Computed values

* cubic CuS8Sc5 [No. 216]: HSE06 volume of the unit cell (Z = 4) 1190 Å³
* ZrTiNb2N4 [R3m]: PET-OMat-S (machine-learned potential) cell volume (hexagonal axes) 263.2 Å³, number of formula units Z 3
* tetragonal FeMg14NiO16 [No. 123]: r2SCAN+U cell volume V 299.2 Å³, number of formula units Z 1, volume per atom 9.350 Å³
* orthorhombic CuPt [No. 65]: MACE-MPA-0 (machine-learned potential) conventional cell volume 56.79 Å³, number of atoms in the cell 4, volume per atom 14.20 Å³
* monoclinic Ca6SSe3Te2 [No. 12]: MS1 volume of the unit cell (Z = 2) 682.2 Å³
* monoclinic molybdenum diphosphide [No. 12]: r2SCAN+SOC volume of the unit cell 175.7 Å³, number of atoms in the cell 12
* monoclinic Cs2F4H2Si [No. 12]: optB88-vdW unit-cell volume 301.0 Å³, number of atoms in the cell 18
* monoclinic O5Sn2W [No. 14]: r2SCAN+rVV10 unit-cell volume (Z = 8) 1048 Å³, volume per atom 16.37 Å³
* bcc tantalum: PBEsol cell volume (2 atoms) 35.36 Å³, volume per atom 17.68 Å³
* CoNiAl2 [Fm-3m]: PBEsol unit-cell volume 184.2 Å³, number of formula units Z 4
* α-vanadium pentoxide [No. 59]: HSEsol unit cell volume (14 atoms) 177.4 Å³
* In2TeSe [R3m]: r2SCAN+D3(BJ) unit cell volume (hexagonal axes) 391.5 Å³, number of atoms in the cell 12, volume per atom 32.62 Å³